According to r2SCAN, RuO2F (Pnna) (at 300 K) has an a-axis phonon thermal conductivity κph of 14 W/(m·K), a lattice thermal conductivity κl in the b direction of 7.0 W/(m·K) and a κ_lat (c axis) of 7.9 W/(m·K).
At the r2SCAN level, Nb₄Co₅Bi₅ (I4̄) (600 K) shows an a-axis phonon thermal conductivity κph of 3.4 W/(m·K), a lattice thermal conductivity κl in the b direction of 3.4 W/(m·K) and a κ_lat (c axis) of 4.0 W/(m·K).
According to r2SCAN+rVV10, Ba₂SrCaS₄ (P2/m) (300 K) has a lattice thermal conductivity (kL) of 4.7 W/(m·K), an isotopically pure lattice thermal conductivity of 4.7 W/(m·K), a lattice thermal conductivity including grain-boundary scattering (100 nm grains) of 2.6 W/(m·K), a thermal diffusivity α (lattice only) of 3.4 mm²/s, an isochoric heat capacity per unit volume of 1.37 MJ/(m³ K) and a heat-capacity-weighted relative anharmonic linewidth (% of phonon frequency) of 1.8.
According to r2SCAN+U, BaNiO₂ (Cmcm) (600 K) has a lattice thermal conductivity (kL) of 3.0 W/(m·K), an isotopically pure lattice thermal conductivity of 3.0 W/(m·K), a lattice thermal conductivity including grain-boundary scattering (100 nm grains) of 2.8 W/(m·K), a thermal diffusivity α (lattice only) of 1.2 mm²/s, an isochoric heat capacity per unit volume of 2.49 MJ/(m³ K) and a heat-capacity-weighted relative anharmonic linewidth (% of phonon frequency) of 4.9.
At the r2SCAN level, olivine-type Mg₂SiS₄ (300 K) shows a lattice thermal conductivity (kL) of 4.7 W/(m·K), an isotopically pure lattice thermal conductivity of 4.8 W/(m·K), a lattice thermal conductivity including grain-boundary scattering (100 nm grains) of 3.3 W/(m·K), a thermal diffusivity α (lattice only) of 2.6 mm²/s, an isochoric heat capacity per unit volume of 1.78 MJ/(m³ K) and a heat-capacity-weighted relative anharmonic linewidth (% of phonon frequency) of 1.5.
At the r2SCAN+rVV10 level, tetradymite-type Sb₂Te₂Se (300 K) shows an a-axis phonon thermal conductivity κph of 2.5 W/(m·K), a lattice thermal conductivity κl in the b direction of 2.5 W/(m·K) and a κ_lat (c axis) of 0.66 W/(m·K).
According to r2SCAN, NaInSe₂ (R3̄m) (300 K) has a lattice thermal conductivity (kL) of 1.9 W/(m·K), an isotopically pure lattice thermal conductivity of 1.9 W/(m·K), a lattice thermal conductivity including grain-boundary scattering (100 nm grains) of 1.7 W/(m·K), a thermal diffusivity α (lattice only) of 1.2 mm²/s, an isochoric heat capacity per unit volume of 1.66 MJ/(m³ K) and a heat-capacity-weighted relative anharmonic linewidth (% of phonon frequency) of 3.6.
According to r2SCAN, Al₃O₃N (R3̄m) (600 K) has an a-axis phonon thermal conductivity κph of 17 W/(m·K), a lattice thermal conductivity κl in the b direction of 17 W/(m·K) and a κ_lat (c axis) of 19 W/(m·K).
At the r2SCAN level, Sr₆Co(CN₂)₂N₃ (P2₁2₁2) (300 K) shows an a-axis phonon thermal conductivity κph of 1.4 W/(m·K) and a lattice thermal conductivity κl in the b direction of 0.93 W/(m·K).
At the r2SCAN+rVV10 level, ZnAl₄S₇ (Pmn2₁) (600 K) shows a lattice thermal conductivity (kL) of 1.6 W/(m·K), an isotopically pure lattice thermal conductivity of 1.7 W/(m·K), a lattice thermal conductivity including grain-boundary scattering (100 nm grains) of 1.3 W/(m·K), a thermal diffusivity α (lattice only) of 1.0 mm²/s, an isochoric heat capacity per unit volume of 1.64 MJ/(m³ K) and a heat-capacity-weighted relative anharmonic linewidth (% of phonon frequency) of 3.2.
At the r2SCAN+rVV10 level, GaSiAsS (P3m1) (600 K) shows a lattice thermal conductivity (kL) of 14 W/(m·K), an isotopically pure lattice thermal conductivity of 14 W/(m·K), a lattice thermal conductivity including grain-boundary scattering (100 nm grains) of 7.9 W/(m·K), a thermal diffusivity α (lattice only) of 7.7 mm²/s, an isochoric heat capacity per unit volume of 1.79 MJ/(m³ K) and a heat-capacity-weighted relative anharmonic linewidth (% of phonon frequency) of 1.4.
At the r2SCAN level, BaTeO4 (P21/c) (at 300 K) shows an a-axis phonon thermal conductivity κph of 1.9 W/(m·K), a lattice thermal conductivity κl in the b direction of 2.7 W/(m·K) and a κ_lat (c axis) of 1.4 W/(m·K).
According to r2SCAN+U, ramsdellite manganese dioxide (300 K) has a lattice thermal conductivity (kL) of 66 W/(m·K), an isotopically pure lattice thermal conductivity of 66 W/(m·K), a lattice thermal conductivity including grain-boundary scattering (100 nm grains) of 32 W/(m·K), a thermal diffusivity α (lattice only) of 23 mm²/s, an isochoric heat capacity per unit volume of 2.84 MJ/(m³ K) and a heat-capacity-weighted relative anharmonic linewidth (% of phonon frequency) of 0.42. In experiments on MnO2 (phase not stated), the thermal conductivity is 7.234 W/(m K) (298 K).
At the r2SCAN+U level, GaGeMoO₆ (P4₂nm) (600 K) shows an a-axis phonon thermal conductivity κph of 7.7 W/(m·K), a lattice thermal conductivity κl in the b direction of 7.7 W/(m·K) and a κ_lat (c axis) of 8.3 W/(m·K).
According to r2SCAN, Dy₃NiGaS₇ (P6₃) (600 K) has a lattice thermal conductivity (kL) of 0.96 W/(m·K), an isotopically pure lattice thermal conductivity of 0.96 W/(m·K), a lattice thermal conductivity including grain-boundary scattering (100 nm grains) of 0.81 W/(m·K), a thermal diffusivity α (lattice only) of 0.48 mm²/s, an isochoric heat capacity per unit volume of 2.00 MJ/(m³ K) and a heat-capacity-weighted relative anharmonic linewidth (% of phonon frequency) of 4.7.
At the r2SCAN+rVV10 level, AgIn₃Sb₂Te₂ (P4̄m2) (600 K) shows a lattice thermal conductivity (kL) of 1.1 W/(m·K), an isotopically pure lattice thermal conductivity of 1.1 W/(m·K), a lattice thermal conductivity including grain-boundary scattering (100 nm grains) of 0.82 W/(m·K), a thermal diffusivity α (lattice only) of 0.90 mm²/s, an isochoric heat capacity per unit volume of 1.21 MJ/(m³ K) and a heat-capacity-weighted relative anharmonic linewidth (% of phonon frequency) of 6.7.